| Compound | Symmetry | Functional | Result |
|---|---|---|---|
| Ga$_{5}$PAs$_{2}$Sb$_{2}$ | Imm2, No. 44 | r²SCAN | unit-cell volume 490.8 Å³; number of atoms in the cell 20 |
| Al$_{2}$GaInP$_{4}$ | R3m, No. 160 | GFN1-xTB (tight binding) | volume of the unit cell (hexagonal axes) 547.5 Å³; number of atoms in the cell 24; volume per atom 22.81 Å³ |